DFT results

| Crystal | Space group | Case | Method | Median mean free path of heat-carrying phonons [nm] | κ-weighted median phonon speed [km/s] | Median relaxation time of heat-carrying phonons [ps] |
|---|---|---|---|---|---|---|
| K6CuSi2O8 | P-1 | at 300 K | r²SCAN | 9.6 | 2.4 | 3.3 |